Simulation summary

Task: estimate the r2SCAN+rVV10 result for Cu(001) on Si-ended V3Si(111) (A15 structure).
Answer: interfacial cleavage energy 3.32 J m⁻², W_ad (capped at 2γ_metal) 3.32 J m⁻², Young's contact angle 50 deg and vertical distance across the interface 1.21 Å

Task: estimate the r2SCAN+rVV10 result for cubic ZnS(110) with a Cs2ZrCl6(110) overlayer.
Answer: work of separation (WoS) 0.299 J m⁻², shortest nearest-neighbor distance across the interface 2.56 Å and interfacial dipole energy -0.942 eV

Task: estimate the r2SCAN+rVV10 result for CaTe(100) with a Ta(100) overlayer (remark: this method failed a lab check: work of separation).
Answer: work of separation (WoS) 1.35 J m⁻²

Task: estimate the r2SCAN+rVV10 result for Zr-terminated 211 MAX-type Zr2SnC(0001) with a Mg(0001) overlayer.
Answer: interfacial cleavage energy 2.46 J m⁻², W_ad (capped at 2γ_metal) 1.33 J m⁻², Young's contact angle 0 deg and vertical distance across the interface 2.65 Å

Q: What does r2SCAN+rVV10 give for Zn2V2O7(110) with a B6As(10-11) overlayer?
A: The work of separation (WoS) is 2.46 J m⁻², the shortest nearest-neighbor distance across the interface is 1.43 Å and the interfacial dipole energy is 0.55 eV.

Q: What does r2SCAN+rVV10 give for P42/mnm RuO2(100) on Pnma GdGaO3(001) (remark: this method failed a lab check: work of separation)?
A: The work of separation (WoS) is 2.86 J m⁻².

Task: estimate the r2SCAN+rVV10 result for tetragonal ZrO2(001) with an Ir2P(100) overlayer (remark: this method failed a lab check: work of separation).
Answer: work of separation (WoS) 1.68 J m⁻²

Q: What does r2SCAN+rVV10 give for ZnO(11-20) with an Y2MoO6(100) overlayer?
A: The work of separation (WoS) is 1.68 J m⁻², the shortest nearest-neighbor distance across the interface is 1.91 Å and the interfacial dipole energy is -0.329 eV.

Task: estimate the r2SCAN+rVV10 result for RhF3(01-12) with a GeAsSe(001) overlayer.
Answer: work of separation (WoS) 0.628 J m⁻², shortest nearest-neighbor distance across the interface 2.48 Å and interfacial dipole energy -2.33 eV

Q: What does r2SCAN+rVV10 give for Si(100) with a CuAlS2(110) overlayer, coincidence cell 3?
A: The work of separation (WoS) is 0.991 J m⁻², the shortest nearest-neighbor distance across the interface is 2.21 Å and the interfacial dipole energy is -0.0281 eV.

Q: What does r2SCAN+rVV10 give for NaNO3(10-14) with a Ge2ON2(110) overlayer, coincidence cell 2?
A: The work of separation (WoS) is 0.880 J m⁻², the shortest nearest-neighbor distance across the interface is 1.92 Å and the interfacial dipole energy is 0.896 eV.

Task: estimate the r2SCAN+rVV10 result for R-3m PtCoO2(0001) on I4/mmm TiAl3(101), fit 2.
Answer: work of separation (WoS) 6.28 J m⁻², shortest nearest-neighbor distance across the interface 2.33 Å and work function of PtCoO2 minus that of TiAl3 0.844 eV

Task: estimate the r2SCAN+rVV10 result for ζ-Fe2N-type Mo2C(111) with a Bi(0001) overlayer.
Answer: interfacial cleavage energy 1.92 J m⁻², W_ad (capped at 2γ_metal) 0.622 J m⁻², Young's contact angle 0 deg and vertical distance across the interface 1.42 Å

Q: What does r2SCAN+rVV10 give for CrB-type TaB(111) with a Mg(0001) overlayer?
A: The interfacial cleavage energy is 2.49 J m⁻², the W_ad (capped at 2γ_metal) is 1.33 J m⁻², the Young's contact angle is 0 deg and the vertical distance across the interface is 1.98 Å.

Task: estimate the r2SCAN+rVV10 result for SrMnO3(100) with a BaWO4(001) overlayer.
Answer: work of separation (WoS) 1.42 J m⁻², shortest nearest-neighbor distance across the interface 2.02 Å and interfacial dipole energy -0.974 eV

Q: What does r2SCAN+rVV10 give for Pm-3m FeNi3(100) on Pm-3m MgPd(100)?
A: The work of separation (WoS) is 3.33 J m⁻², the shortest nearest-neighbor distance across the interface is 2.39 Å and the work function of FeNi3 minus that of MgPd is 0.26 eV.

Task: estimate the r2SCAN+rVV10 result for LaRu2(100) with a TiAl(001) overlayer.
Answer: work of separation (WoS) 4.54 J m⁻², shortest nearest-neighbor distance across the interface 2.43 Å and work function of TiAl minus that of LaRu2 0.93 eV

Q: What does r2SCAN+rVV10 give for P4/mbm Mo3B2(100) on F-43m BAs(100), fit 2 (remark: this method failed a lab check: work of separation)?
A: The work of separation (WoS) is 3.54 J m⁻².

Q: What does r2SCAN+rVV10 give for rock salt-type NbC(110) with a Sr(111) overlayer?
A: The interfacial cleavage energy is 2.60 J m⁻², the W_ad (capped at 2γ_metal) is 0.86 J m⁻², the Young's contact angle is 0 deg and the vertical distance across the interface is 2.06 Å.

Q: What does r2SCAN+rVV10 give for Mg2Sn(111) with a LiCoO2(0001) overlayer?
A: The work of separation (WoS) is 1.12 J m⁻², the shortest nearest-neighbor distance across the interface is 2.03 Å and the interfacial dipole energy is -3.25 eV.

Q: What does r2SCAN+rVV10 give for P-3m1 Sc2C(0001) on I-42d AgAlSe2(101) (remark: this method failed a lab check: work of separation)?
A: The work of separation (WoS) is 2.05 J m⁻².

Task: estimate the r2SCAN+rVV10 result for BAs(111)B with a Ti(0001) overlayer (remark: this method failed a lab check: work of separation).
Answer: work of separation (WoS) 3.94 J m⁻²

Q: What does r2SCAN+rVV10 give for InN(10-10) with a Ti2Se(010) overlayer (remark: this method failed a lab check: work of separation)?
A: The work of separation (WoS) is 3.68 J m⁻².

Q: What does r2SCAN+rVV10 give for Pb2O3(10-1) with a MnO2(100) overlayer?
A: The work of separation (WoS) is 1.23 J m⁻², the shortest nearest-neighbor distance across the interface is 1.87 Å and the interfacial dipole energy is 1.61 eV.